Simulation summary

ZnCaOS (P6₃mc), lead at the calcium position (Pb_Ca) / the study of a defect (r2SCAN, against HSE06's band edges) / defect's formation energy in mid-gap, under the growth that favours it: 0.42 eV
Ru2Si (P63/mmc) / r2SCAN / volume: 13.2 Å³ per atom